Calculated properties

formula; symmetry; case; method; remark; result; observed
Ti₃Pd₄Sn₂; P-3m1; -; r²SCAN; -; "bare intraband plasma frequency ħω_p 2.52 eV; lowest principal unscreened plasma frequency 1.87 eV; energy of the lowest plasmon mode 13.64 eV; percentage of solar radiation absorbed by an opaque slab 47 %; daylight transmittance of a 10 nm film 25 %; energy width ΔE of the hyperbolic window 0.00 eV"; -
Na₃CuSb₃; C2/m; -; r2SCAN+rVV10; -; cell volume per atom 26 Å³/atom; -
C₁₀H₉BrO₅; P-1; -; r2SCAN+rVV10; -; "mean Bader charge on carbon atoms 0.51 e; mean Bader charge on hydrogen atoms 0.08 e; mean Bader charge on oxygen atoms -1.15 e; mean Bader charge on bromine atoms -0.02 e"; -
PtPd₂Al; I4/mcm; -; HISS; -; theoretical band gap E_g 0.0 eV; -
boron oxide-I; -; -; r2SCAN shifted to the HSE06 gap; -; "ordinary index n_o at 589 nm (E ⊥ c) 1.64; refractive index along the c axis at 589 nm 1.61"; refractive index = 1.653 (B2O3-I (trigonal), single crystal, at 589 nm, in the basal plane, immersion), refractive index = 1.632 (B2O3-I (trigonal), single crystal, at 589 nm, along c, immersion)
a-S₃₂Se₂₆Sb₂₂As₂₀; -; -; r2SCAN+rVV10; a learned potential made the glass; "constant-volume specific heat (harmonic approximation, 500 K) 0.336 J/(g K); constant-volume specific heat (harmonic approximation, 600 K) 0.338 J/(g K)"; -
Y4Sb3Te; Pmmm; (102) surface; PBEsol; -; γ_surf 0.6 J/m2; -
cubic TaN(100)/rock-salt MgO(100) stack, lattice match 2; -; -; r2SCAN+rVV10; -; shortest distance across the interface 2.11 Å; -
KNaGdNbO5; P4/nmm; at 300 K; r²SCAN; -; "phonon frequency below which 50% of the heat is carried 50 cm-1; phonon frequency below which 90% of the heat is carried 331 cm-1"; -
C₄H₁₄Br₄N₂Pb; P-1; -; r2SCAN+rVV10 shifted to the HSE06 gap; -; "refractive index n (λ → ∞) 1.88; high-frequency relative permittivity 3.52; index of refraction n for 589 nm light 1.95; optical birefringence (λ → ∞) 0.031; 589 nm birefringence 0.050; constringence 16"; -
PbSb2O6; P-31m; -; r²SCAN; -; "G 47.7 GPa; modulus of elasticity 124 GPa; Poisson's ratio σ 0.30; ρ_calc 6.85 g cm⁻³; bulk modulus 93.7 GPa; Ranganathan–Ostoja-Starzewski anisotropy index 1.1"; -
Ba₅SrTe₆; C2/m; -; r2SCAN + SOC; -; electrical conductivity per relaxation time σ/τ of the undoped material at 900 K 0.00023 ×10¹⁸ per Ω m s; -
V₇Pt; Im-3m; -; PBEsol; -; "lowest ω_opt(Γ) (< 0 if imaginary) 156.8 cm-1; e-ph coupling constant 0.294; conduction-electron mean free path at 300 K 7.292 nm"; -
Ni₄ZnGa; C2/m; -; r²SCAN; -; "3d-projected local density of states at the Fermi level per eV per nickel atom 0.78; 3d-projected local density of states at the Fermi level per eV per zinc atom 0.017; 4s-projected local density of states at the Fermi level per eV per gallium atom 0.062; 4p-projected local density of states at the Fermi level per eV per gallium atom 0.23"; -
Bi₃SbO₇; P-1; F_O, most favourable growth environment for this defect, position 2i, (x, y, z) = (0.47, 0.38, 0.18); r2SCAN with HSE06 band edges; -; midgap formation energy -0.05 eV; -
SiO₂(001) [P4₁2₁2]/spinel MgIn₂S₄(100) stack; -; -; r2SCAN+rVV10; -; shortest distance across the interface 1.88 Å; -
SrAg(SeO₃)₂; C2/c; -; r²SCAN; -; elastic constant C46 8.9 GPa; -
NaLiCa2Br6; R3; on the lattice of NaLiCa2Cl6; HSEsol; -; theoretical minimum direct band gap 6.136 eV; -
Pt2PbTe; P-6m2; -; r²SCAN; -; "ρ_calc 13.62 g cm⁻³; cohesive energy 4.38 eV atom⁻¹; Fermi-level density of states 0.479 per eV per atom"; -
C₆H₈AgIN₂; P-1; -; r2SCAN+rVV10; -; incompressibility 13 GPa; -
Mn(H2PO4)2·4H2O; P-1; -; r2SCAN+U+rVV10; -; "elastic constant C44 12.7 GPa; elastic constant C55 12.1 GPa; elastic constant C66 15.8 GPa; elastic constant C14 0.8 GPa; elastic constant C15 -1.8 GPa; elastic constant C16 -4.5 GPa"; -
K2NpBr4Cl2; C2/m; -; HSE06; -; theoretical band gap E_g 3.3 eV; -
Ge₃C; P-4m2; -; r²SCAN; -; formation enthalpy 0.5 eV atom⁻¹; -
Ag₂Ga₂Se₃S; C2; -; r2SCANh; -; "theoretical minimum direct band gap 1.69 eV; ρ_calc 5.43 g cm⁻³; energy relative to the most stable decomposition products 2 meV/atom"; -